YbPb3 (space group Pm-3m)
functional: r2SCAN
plasma frequency: 4.36 eV
rms Fermi velocity: 8.31 ×10⁵ m/s
resistivity times mean free path: 23.1 ×10⁻¹⁶ Ω m²

Hf5TiRh4 (space group P4/mmm)
functional: r2SCAN
log moment slope with log volume: 1.31
hydrostatic bulk modulus: 166 GPa